Computed values

compound	symmetry	system	theory	remark	result
Pd4PtTa2	C2/m	-	PBEsol+SOC	-	density of states within about 0.2 eV of the Fermi level 0.537 states/eV per atom
HgCu2SiTe2Se2	C2	mercury vacancy	r2SCAN+rVV10 with HSE06 band edges	further charges may be stable	unpaired electrons (charge -1) 1; unpaired electrons (charge -2) 0.00